First-principles data

## Ge2InO7Sc in No. 5
PBE results
unit-cell volume (Z = 2): 289.4 Å³
volume per atom: 13.15 Å³

## LaMg3Ru2 in No. 191
r²SCAN results
unit-cell volume: 121.9 Å³
number of atoms in the cell: 6